DFT results

[r²SCAN+U] Cr2Si5O12 [P-1]: enthalpy of formation = -2.8 eV atom⁻¹
[HSE06 + SOC] ordered Sr₀.₅Ca₀.₅MgSn [P3m1], mobile holes (h⁺): Seebeck coefficient S at T = 300 K and doping concentration 1e+18 cm⁻³ = -24 μV K⁻¹, Seebeck coefficient S at T = 300 K and doping concentration 1e+19 cm⁻³ = -24 μV K⁻¹, Seebeck coefficient S at T = 300 K and doping concentration 1e+20 cm⁻³ = -20 μV K⁻¹, Seebeck coefficient S at T = 300 K and doping concentration 1e+21 cm⁻³ = 19 μV K⁻¹
[DFT-r2SCAN] Ba4GaTaO8 [Cmmm]: 11 component of the elastic stiffness tensor in Voigt notation = 192 GPa, 12 component of the elastic stiffness tensor in Voigt notation = 79.7 GPa, 13 component of the elastic stiffness tensor in Voigt notation = 38.6 GPa, 22 component of the elastic stiffness tensor in Voigt notation = 188 GPa, 23 component of the elastic stiffness tensor in Voigt notation = 76.8 GPa, 33 component of the elastic stiffness tensor in Voigt notation = 193 GPa
[r²SCAN+rVV10] CoTlS₄ [P-1]: E above hull = 95 meV atom⁻¹, cohesive energy per atom = 3.55 eV atom⁻¹, D_calc = 4.82 g cm⁻³, heat of formation with spin-orbit effects included = -0.250 eV atom⁻¹
[r²SCAN+rVV10] BiSr₄SbO [I4mm]: vibrational Helmholtz free energy at 50 K = 23 meV atom⁻¹, vibrational Helmholtz free energy at 100 K = 16 meV atom⁻¹, vibrational Helmholtz free energy at 200 K = -10 meV atom⁻¹, vibrational Helmholtz free energy at 298 K = -48 meV atom⁻¹, vibrational Helmholtz free energy at 600 K = -207 meV atom⁻¹, vibrational Helmholtz free energy at 1000 K = -478 meV atom⁻¹
[r²SCAN+rVV10] film of P6₃/mmc Ti₃SiC₂(0001) on Pnma Bi₂S₃(100) (remark: this method failed a lab check: work of separation): interfacial work of separation = 3.06 J/m²
[DFT-r2SCAN] ZnSr₂SbO₆ [I4/m]: magnitude of the O spin magnetic moment with spin-orbit coupling = 0.15 μB, net μ_spin (SOC) = 0.97 μB per formula unit
[DFT-r2SCAN] YSc₃B₄O₁₂ [P-1], (11-2) facet, outermost layer 4 O, subsurface YSc₃B₄O₄, from the bulk band edges: surface ionization energy = 7.3 eV
[DFT-HSE06] zinc-blende AlAs [F-43m], Be on Al's site next to O on As's site (remark: the host may rearrange around Be_Al–O_As(-2); at or just beyond a band edge in HSE06): (0/-2) CTL above the VBM = 2.11 eV, (0/-2) CTL below the CBM = -0.02 eV
[DFT-r2SCAN] Lu3BC3 [Cmcm]: real part of the dielectric function at 633 nm = 5.1, imaginary part of the dielectric function at 633 nm = 10
[DFT-r2SCAN] Ca3Zn9In2 [Immm]: N(E_F) = 0.38 per eV per atom
[DFT-r2SCAN] K₃NpO₆H₂ [Pccn]: electric field gradient V_zz at Np = -65.3 ×10²¹ V/m², EFG asymmetry parameter η at the Np site = 0.16, electric field gradient V_zz at H = 3.98 ×10²¹ V/m², EFG asymmetry parameter η at the H site = 0.00, magnitude of the H quadrupole coupling constant = 0.275 MHz, maximum hydrogen nuclear quadrupole resonance (NQR) frequency = 0.206 MHz
[DFT-r2SCAN] Mn2Fe3Al3 [Pmmm]: magnetic moment = 1.6 μB per atom
[DFT-r2SCAN] germanium(II) oxide [P2₁2₁2₁], at 300 K: 50% quantile of the κ_L-weighted phonon frequency distribution = 45 cm⁻¹, 90% quantile of the κ_L-weighted phonon frequency distribution = 153 cm⁻¹
[r²SCAN+rVV10] C₁₄H₁₂CoN₄ [C2/c]: enthalpy of formation = 0.0 eV atom⁻¹
[DFT-PBEsol] Mo₂NbTi [Pm]: density of states within about 0.2 eV of the Fermi energy = 1.031 states/eV per atom, average band velocity magnitude at E_F = 4.051 10⁵ m/s, Voigt–Reuss–Hill shear modulus = 63.75 GPa, Young's modulus (Voigt–Reuss–Hill average) = 173.4 GPa, direction-averaged Drude plasma frequency = 6.450 eV, mean ρ_0 × λ over crystal directions = 6.383 10⁻¹⁶ Ω m²
[DFT-r2SCAN] 4H-carborundum [P6₃mc], defect pair of a vanadium atom occupying a Si lattice site and a vacancy on the Si sublattice (remark: V_Si–v_Si(+1) can rearrange into a lower defect; V_Si–v_Si(0) can rearrange into a lower defect; V_Si–v_Si can rearrange into a lower defect): (+1/0) CTL above the VBM = -0.17 eV
[DFT-r2SCAN] Mn₂U₂C₃ [C2/m]: unscreened Drude plasma frequency ħω_p = 1.60 eV, lowest principal unscreened plasma frequency = 0.97 eV, lowest plasmon frequency = 17.03 eV, −ε_1/ε_2 at 633 nm = 0.01, fraction of incident sunlight absorbed by an opaque specimen = 41 %, daylight transmittance of a 10 nm film = 20 %
[DFT-r2SCAN] Lu2ScNi9 [R3m], (0001) surface: γ_surf = 2.1 J/m²
[r²SCAN+rVV10] MnBiSe₂Br [Pnma]: magnitude of the Mn spin magnetic moment with spin-orbit coupling = 4.37 μB
[DFT-r2SCAN] SrPdAl5 [P4/mmm]: compression modulus = 74 GPa
[DFT-r2SCAN] CdCe₂O₂Se₂ [P4₂/nmc]: average partial charge on cerium by Bader partitioning = 2.03 e, average partial charge on cadmium by Bader partitioning = 0.76 e, average partial charge on oxygen by Bader partitioning = -1.32 e, average partial charge on selenium by Bader partitioning = -1.09 e
[DFT-HSE06] AcYGeO₅ [C2/c]: calculated E_g (direct) = 4.99 eV, bandgap calculated with spin–orbit coupling (SOC) = 4.96 eV, calculated direct gap E_g,dir with spin-orbit coupling included = 4.96 eV
[r²SCAN with HSE06 band edges] NiSi/InP(110) metal-semiconductor junction (remark: this method failed a lab check: a barrier's change between two contacts on one III–V crystal; this method failed a lab check: a barrier's change between two nitrides or other such compounds on Si or Ge): Schottky barrier height for electrons = 0.239 eV, Schottky barrier height for holes = 1.10 eV
[DFT-r2SCAN] InPd₄Ca₂As₃ [P-4m2]: hyperbolic spectral bandwidth Δ(ħω) = 0.00 eV, mean imaginary part of the interband dielectric function from 800 to 2500 nm = 32
[DFT-r2SCAN] Ni₉FeCr₂ [P4/mmm]: compression modulus = 196 GPa
[DFT-r2SCAN] W6Fe7 [R-3m], (10-11) surface, ending in W over 2 Fe and, on the other side, ending in W over Fe: average surface formation energy = 3.15 J/m², average of the principal surface stresses (mean of both faces, tension positive) = 2.0 N/m
[DFT-r2SCAN] NbBaO₃ [P6₃/mmc]: 11 component of the elastic stiffness tensor in Voigt notation = 210 GPa, 12 component of the elastic stiffness tensor in Voigt notation = 78.6 GPa, 13 component of the elastic stiffness tensor in Voigt notation = 82.9 GPa, 33 component of the elastic stiffness tensor in Voigt notation = 294 GPa, 44 component of the elastic stiffness tensor in Voigt notation = 50.1 GPa
[DFT-r2SCAN] Zn₂Cu₃Pd₃ [Pmmm]: reflectivity (450 nm) = 59 %, reflectivity (550 nm) = 62 %, reflectivity (633 nm) = 63 %, reflectivity (650 nm) = 64 %
[DFT-HSE06] cubic barium difluoride [Fm-3m], H interstitial: (+1/-1) CTL above the VBM = 5.74 eV, (+1/-1) CTL below the CBM = 3.02 eV
[DFT-r2SCAN] Zn₄AuY [P-6m2]: D_calc = 8.77 g cm⁻³, formation energy ΔE_cp relative to the most competing phases = 17 meV atom⁻¹, cohesive energy per atom = 2.67 eV atom⁻¹, N(E_F) = 0.33 per eV per atom
[DFT-r2SCAN] ZnLu₂O₄ [C2/m], (311) facet, outermost layer ZnO (out of ZnO₄), subsurface 3 O (out of ZnO₄) and 2 Lu: offset of occupied surface levels above the VB edge = 0.22 eV, scalar surface stress ½ Tr f (positive if tensile) = 1.2 N/m